DFT results

Q: What does r2SCAN with HSE06 band edges give for Sn_Nb in B-niobia?
A: The transition level above valence band (0/-1) is 1.00 eV and the transition level below conduction band (0/-1) is 3.06 eV.